At the r2SCAN-L level, RuSi [F-43m] shows an energy per atom referenced to the CsCl-type structure of 754.0 meV/atom.